Simulation summary

Calculations on AuKSe in Cmcm with HSE06 yield a unit-cell volume (Z = 4) of 379.1 Å³.

With PET-OMat-S (machine-learned potential), we obtain for Mo$_{3}$Te in Fm$\bar{3}$m a unit-cell volume (16 atoms) of 270.0 Å³.

With r2SCAN, we obtain for Ca$_{3}$SF$_{3}$ in R$\bar{3}$ a unit-cell volume (hexagonal axes, 42 atoms) of 764.0 Å³.

Calculations on Y2HfTa2Ge4 in P21 with r2SCAN yield a unit-cell volume (Z = 2) of 344.7 Å³.

Calculations on RhLaSi$_{3}$ in I4mm with PBE yield a unit-cell volume (10 atoms) of 181.6 Å³ and a volume per atom of 18.16 Å³.

With SevenNet-l3i5 (machine-learned potential), we obtain for AlInCu$_{3}$O$_{6}$ in R3m a unit-cell volume (hexagonal axes, 33 atoms) of 386.1 Å³.

With PET-OMAD-S (machine-learned potential), we obtain for Zn$_{2}$MgSe$_{2}$Te in P3m1 a unit-cell volume (Z = 1) of 153.3 Å³.

With r2SCAN, we obtain for Sn$_{6}$PbLa$_{3}$ in Cmmm a unit-cell volume of 584.0 Å³ and a number of atoms in the cell of 20.

With PBEsol, we obtain for CsAgAsCl6 in C2 a unit-cell volume of 586.0 Å³ and a number of formula units Z of 2.

With PBEsol, we obtain for CuMoTi in P4/nmm a unit-cell volume of 85.11 Å³ and a number of formula units Z of 2.

Calculations on InAuHf in P4/nmm with TM yield a unit-cell volume (Z = 2) of 122.9 Å³.

Calculations on In$_{3}$ScO$_{6}$ in R3 with PBEsol yield a unit-cell volume (hexagonal axes, Z = 3) of 380.1 Å³.

With PBEsol, we obtain for AgPbRu2O7 in Imma a unit-cell volume (Z = 4) of 520.1 Å³.

Calculations on CdK$_{4}$As$_{2}$ in R$\bar{3}$m with PBEsol yield a unit-cell volume (hexagonal axes) of 786.3 Å³ and a number of formula units Z of 3.

Calculations on SnCo$_{5}$Sc$_{2}$Si$_{2}$ in P4/mbm with r2SCAN yield a unit-cell volume of 275.0 Å³, a number of formula units Z of 2 and a volume per atom of 13.75 Å³.

Calculations on Ga$_{4}$La$_{3}$Na in Pmmn with r2SCAN+rVV10 yield a unit-cell volume of 438.4 Å³ and a number of formula units Z of 2.

Calculations on Rh$_{2}$P in Fm$\bar{3}$m with r2SCAN yield a unit-cell volume of 167.0 Å³ and a number of formula units Z of 4.

With r2SCAN+rVV10, we obtain for V$_{5}$Te$_{8}$ in C2/m a unit-cell volume of 645.1 Å³ and a number of formula units Z of 2.

With r2SCAN, we obtain for Mn in P4132 a unit-cell volume (20 atoms) of 285.6 Å³.

Calculations on Zn$_{3}$PdSc$_{4}$ in P4/mmm with r2SCAN yield a unit-cell volume of 146.5 Å³ and a number of atoms in the cell of 8.

Calculations on Nb$_{3}$YC$_{3}$ in Cm with r2SCAN yield a unit-cell volume (Z = 6) of 585.1 Å³.

Calculations on YMnO3 in P63cm with r2SCAN yield a unit-cell volume of 370.5 Å³ and a number of formula units Z of 6.

Calculations on Ga$_{4}$NPAs$_{2}$ in Pmm2 with GFN1-xTB (tight binding) (remark: doubtful: it relaxed to a cell whose proportions differ from the given one's by over 8%) yield a unit-cell volume of 211.0 Å³ and a number of atoms in the cell of 8.

With r2SCAN, we obtain for Co$_{9}$NbTi$_{2}$ in Cmmm a unit-cell volume (24 atoms) of 271.0 Å³ and a volume per atom of 11.29 Å³.